Calculated properties

Calculations on C19H15F3N2 (P-1) with r2SCAN+rVV10 yield a volume of the conventional unit cell of 755.0 Å³ and a number of formula units Z of 2.
With BEEF-vdW, we obtain for BaCaZn2Ge2 (P-3m1) a cell volume of 152.3 Å³, a number of formula units Z of 1 and a volume per atom of 25.39 Å³.
With r2SCAN+D3(BJ), we obtain for Ga1 N1 Zr2 (R-3m) a volume of the unit cell (hexagonal axes) of 190.1 Å³, a number of atoms in the cell of 12 and a volume per atom of 15.84 Å³.
With PBEsol, we obtain for Ge12 Si3 Sn1 (Pm) a unit cell volume of 368.4 Å³, a number of formula units Z of 1 and a volume per atom of 23.02 Å³.
With r2SCAN, we obtain for Ca1 F6 Li1 Sc1 (P3) a unit cell volume of 94.89 Å³ and a number of formula units Z of 1.
With r2SCAN, we obtain for TiNb7N8 (Cmmm) a unit cell volume of 338.9 Å³ and a number of formula units Z of 2.
With r2SCAN+rVV10, we obtain for Ag2 S5 Te2 (Ima2) a unit cell volume (Z = 4) of 887.0 Å³.
Calculations on Na1 Ni3 O5 (Pnma) with r2SCAN yield a conventional cell volume of 355.0 Å³ and a number of atoms in the cell of 36.
Calculations on Cs3 K1 Se4 (Immm) with r2SCAN+rVV10 yield a volume of the conventional unit cell of 665.0 Å³, a number of formula units Z of 2 and a volume per atom of 41.56 Å³.
With LDA, we obtain for Ge1 Te1 (Ibam) a volume of the unit cell of 544.1 Å³ and a number of atoms in the cell of 16.
With r2SCAN+U+rVV10, we obtain for Cl8 Fe2 Li7 O2 (R-3m) a unit cell volume (hexagonal axes) of 893.2 Å³, a number of atoms in the cell of 57 and a volume per atom of 15.67 Å³.
Calculations on Hf3ZrO8 (P-1) with PBE yield a cell volume of 274.4 Å³ and a number of atoms in the cell of 24.
With optB86b-vdW, we obtain for tetragonal Ni3P a cell volume (Z = 8) of 345.6 Å³ and a volume per atom of 10.80 Å³.
With r2SCAN+rVV10, we obtain for Li2 Mg1 Se4 Si1 (P-42c) a cell volume V (Z = 2) of 374.4 Å³.
With PET-MAD-S 1.6 (machine-learned potential), we obtain for As4 Ba1 Ca1 Mg4 (Cmme) a unit-cell volume of 984.5 Å³ and a number of formula units Z of 4.
Calculations on V6CSe2 (C2/m) with r2SCAN yield a unit cell volume of 235.6 Å³, a number of atoms in the cell of 18 and a volume per atom of 13.09 Å³.
With r2SCAN, we obtain for Al1 Ge1 La1 (I4_1md) a unit cell volume of 283.1 Å³, a number of atoms in the cell of 12 and a volume per atom of 23.59 Å³.
Calculations on VWS2Te2 (P3m1) with rVV10 yield a cell volume (Z = 1) of 133.6 Å³ and a volume per atom of 22.26 Å³.
Calculations on V6Mo3MnCr2 (Cmmm) with PBEsol yield a cell volume of 309.9 Å³ and a number of formula units Z of 2.
Calculations on zinc-blende MgSe (F-43m) with WC yield a volume of the conventional unit cell (8 atoms) of 209.6 Å³.
With r2SCAN, we obtain for LiHTe (Ama2) a cell volume of 282.3 Å³ and a number of atoms in the cell of 12.
Calculations on Li (Im-3m) with SCAN yield a unit cell volume (2 atoms) of 41.76 Å³ and a volume per atom of 20.88 Å³.
With OFR2, we obtain for Te3 Tl2 (Cc) a unit cell volume (20 atoms) of 687.4 Å³.
With PBE, we obtain for WC-type HfS (P-6m2) a cell volume V of 34.45 Å³, a number of atoms in the cell of 2 and a volume per atom of 17.22 Å³.
With PBEsol, we obtain for O2 Ti1 (P6_222) a cell volume V of 177.6 Å³, a number of formula units Z of 3 and a volume per atom of 19.73 Å³.
Calculations on Ga2 Ru2 V3 (R-3m) with r2SCAN yield a cell volume (hexagonal axes, 21 atoms) of 283.8 Å³ and a volume per atom of 13.51 Å³.
Calculations on Al1 O6 Pb2 Ta1 (R-3) with HSE06 yield a unit cell volume (hexagonal axes, 30 atoms) of 361.0 Å³.
Calculations on C1 O2 (Cmce) with LDA yield a unit cell volume (Z = 4) of 136.6 Å³.
With EAM (force field), we obtain for NiAl (P213) a cell volume (Z = 4) of 114.0 Å³.
Calculations on Ca2 Cu1 O6 W1 (P2_1/c) with r2SCAN+U yield a unit cell volume of 232.4 Å³ and a number of atoms in the cell of 20.
With MACE-MPA-0 (machine-learned potential), we obtain for Cu2 Hf1 Pt2 Zr7 (Cm) a unit cell volume of 472.4 Å³ and a number of atoms in the cell of 24.
With r2SCAN+U, we obtain for RbNiPdF6 (C2) a unit cell volume of 306.2 Å³ and a number of formula units Z of 2.